DFT results

- YGaO3 [R32]: hybrid DFT (HSE06) (remark: doubtful: it includes the strain energy of another functional's geometry) E_form -2.73 eV atom⁻¹
- AgCuF6 [P312]: DFT (r2SCAN) E_form -1.40 eV atom⁻¹
- RbKH₂Cl₄ [I422]: SevenNet-0 (machine-learned potential) E_form -1.31 eV atom⁻¹
- thenardite-type Cd₂SiO₄: r²SCAN+rVV10 E_form -2.12 eV atom⁻¹
- LaReBeB₃ [Pbam]: DFT (r2SCAN) E_form -0.37 eV atom⁻¹
- HgInSbTe [I2₁2₁2₁]: DFT (r2SCAN) E_form -0.23 eV atom⁻¹
- MgHgTe2 [I-42d]: HSE06+D3 E_form -0.57 eV atom⁻¹
- VHf₂NbO₈ [Cmm2]: DFT (r2SCAN) E_form -3.35 eV atom⁻¹